Computed values

At the r2SCAN+rVV10 level, Ba3La2UAs6 (space group C2/m) shows a volume of the conventional unit cell of 751.9 Å³, a number of formula units Z of 2 and a volume per atom of 31.33 Å³.
According to r2SCAN, AlSc5N6 (space group P2/m) has a volume of the conventional unit cell (12 atoms) of 130.7 Å³.
At the PBEsol level, K2HgSiSe4 (space group I-42m) shows a volume of the conventional unit cell of 425.8 Å³ and a number of formula units Z of 2.
According to N12, La2Pt3Si (space group Pmm2) has a volume of the conventional unit cell of 128.6 Å³ and a number of formula units Z of 1.
At the r2SCAN level, SnAg2Se2S (space group Cmc2_1) shows a volume of the conventional unit cell of 638.4 Å³, a number of formula units Z of 4 and a volume per atom of 26.60 Å³.
According to rev-vdW-DF2, SnCu2ZnO5 (space group P3m1) has a volume of the conventional unit cell of 113.2 Å³ and a number of formula units Z of 1.
According to SevenNet-0 (machine-learned potential), Cu3Cr4LuO12 (space group Im-3) has a volume of the conventional unit cell of 400.4 Å³ and a number of formula units Z of 2.
At the PET-OMat-S (machine-learned potential) level, Sc2ZrZnCu2Al3 (space group Amm2) shows a volume of the conventional unit cell (18 atoms) of 308.5 Å³.
At the r2SCAN level, chromium monosulfide (CrS) (space group Fm-3m) shows a volume of the conventional unit cell (8 atoms) of 128.9 Å³ and a volume per atom of 16.11 Å³.
According to PBEsol, Ga6PNAs4 (space group Pmm2) has a volume of the conventional unit cell of 240.3 Å³ and a number of atoms in the cell of 12.
At the LDA level, CoTe5 (space group P2/m) shows a volume of the conventional unit cell of 164.3 Å³ and a number of formula units Z of 1.
At the HSE06 level, Na2ZnSnSe4 (space group Fmm2) shows a volume of the conventional unit cell of 2326 Å³ and a number of atoms in the cell of 96.
At the PBEsol level, Pt2W (space group C2/m) shows a volume of the conventional unit cell (6 atoms) of 89.66 Å³ and a volume per atom of 14.94 Å³.
According to r2SCAN+D4, AlSiTe3 (space group P-31m) has a volume of the conventional unit cell (10 atoms) of 293.9 Å³.
According to HSE06, Cd3HgGeTe6 (space group Cc) has a volume of the conventional unit cell (44 atoms) of 1486 Å³ and a volume per atom of 33.78 Å³.
According to HSE06, KBe2H5 (space group C2/c) has a volume of the conventional unit cell (32 atoms) of 357.4 Å³.
According to r2SCAN+rVV10, BiNiCu2 (space group Fm-3m) has a volume of the conventional unit cell of 238.0 Å³ and a number of atoms in the cell of 16.
At the r2SCAN level, SrRhGe3 (space group I4mm) shows a volume of the conventional unit cell of 201.3 Å³, a number of formula units Z of 2 and a volume per atom of 20.13 Å³.
According to TM, zirconium mononitride (ZrN) (space group P-62m) has a volume of the conventional unit cell of 78.77 Å³ and a number of formula units Z of 3.
At the r2SCAN level, VFeCuO5 (space group P-1) shows a volume of the conventional unit cell (Z = 2) of 195.2 Å³ and a volume per atom of 12.20 Å³.
According to PBEsol, SnCdPbTe2Se (space group Cm) has a volume of the conventional unit cell of 696.3 Å³ and a number of atoms in the cell of 24.
At the PBEsol level, AlGa2In3P6 (space group P3m1) shows a volume of the conventional unit cell (12 atoms) of 272.6 Å³.
According to mBEEF, Ni3Ir3CrV (space group P-6m2) has a volume of the conventional unit cell of 98.44 Å³, a number of formula units Z of 1 and a volume per atom of 12.31 Å³.
At the SevenNet-0 (machine-learned potential) level, Co2TiAl (space group P4/mmm) shows a volume of the conventional unit cell (4 atoms) of 49.39 Å³.
According to PBEsol, MgPb3S2Se2 (space group R-3m) has a volume of the conventional unit cell (hexagonal axes, 24 atoms) of 598.4 Å³.
According to HSE06, CaInScSe3 (space group Cmcm) has a volume of the conventional unit cell of 658.2 Å³ and a number of formula units Z of 4.
According to PET-OMat-S (machine-learned potential), Mg2ZnNb3 (space group P4/mmm) has a volume of the conventional unit cell of 108.9 Å³, a number of formula units Z of 1 and a volume per atom of 18.14 Å³.
At the SCAN level, Al3Pt2Nb (space group P4/mmm) shows a volume of the conventional unit cell (Z = 1) of 88.68 Å³ and a volume per atom of 14.78 Å³.
At the PBE level, LiScRh2 (space group Fm-3m) shows a volume of the conventional unit cell of 236.2 Å³ and a number of formula units Z of 4.
At the r2SCAN+rVV10 level, C10H6O2S2 (space group P2_1/c) shows a volume of the conventional unit cell of 442.0 Å³ and a number of formula units Z of 2.
According to r2SCAN+rVV10, SiNBr (space group Pca2_1) has a volume of the conventional unit cell (Z = 4) of 225.0 Å³.
At the AM05 level, Na3Ag3Bi2 (space group R-3m) shows a volume of the conventional unit cell (hexagonal axes, 24 atoms) of 631.0 Å³.